DFT results

Q: What does HSE06 + SOC give for an In0.0625Al0.5625Ga0.375Sb/AlGaSb (68.75% Al) heterostructure (substrate: GaSb(001))?
A: The conduction band step from the first layer to the second layer is 0.041 eV, the valence band step from the second layer to the first layer is 0.076 eV, the theoretical energy gap of the first layer is 1.219 eV and the theoretical energy gap of the second layer is 1.335 eV.

Q: What does r2SCAN+rVV10 give for a TaO2(100)/AuSn(0001) stack?
A: The closest atomic contact across the interface is 2.58 Å and the contact potential V_c is -0.16 eV.

Task: estimate the r2SCAN result for Sr2ZrPt7Ge3 (I-4m2, No. 119).
Answer: plasma energy 2.92 eV, Fermi-surface rms average of v_F 4.07 ×10⁵ m/s, interconnect figure of merit ρλ 26.4 ×10⁻¹⁶ Ω m², lowest plasma frequency ω_p 1.51 eV, largest principal plasma frequency 3.42 eV and product of resistivity and electron mean free path along the most favourable axis 19.2 ×10⁻¹⁶ Ω m²

Q: What does AMSET without the carriers' screening of phonons (r2SCAN's bands fitted to HSE06's, with spin-orbit coupling) give for KSnSb (P63mc, No. 186) (temperature: 600, bands: hse06, carriers: electrons, doping: 19)?
A: The AMSET thermopower at n = 10¹⁹ cm⁻³ and T = 600 K is -366 μV/K, the AMSET-calculated power factor (PF) at 600 K, maximised over electron concentration is 38.8 μW/(cm K²), the AMSET power factor at 600 K and optimal electron doping along the most favourable axis is 43.4 μW/(cm K²), the AMSET n-type PF_best/PF_worst at 600 K and the optimal doping for the best axis is 1.5 and the peak n-type ZT at 600 K with an assumed lattice thermal conductivity is 1.20.

Q: What does HSE06 give for BiScTeO6 (10-12) (P-31c, No. 163) (O termination above O and O, from the bulk band edges)?
A: The conduction band minimum below the vacuum level is 3.8 eV.

Q: What does PBEsol+DMFT give for CrGaF4 (C2/c, No. 15)?
A: The max. long-lived d moment (PM state) is 2.945 Bohr magnetons and the highest instantaneous on-site magnetic moment of the d electrons is 3.026 Bohr magnetons.

Task: estimate the r2SCAN+rVV10 result for YSc2Te3 (P63/mmc) (remark: the crystal is unstable).
Answer: −ΔE for reaction with Mg(s) 0.11 eV per Mg atom

Q: What does r2SCAN give for Ga2TiO2 (P2/c, No. 13) (remark: the magnetic order is undecided)?
A: The net magnetic moment μ is 0.0 μB/atom.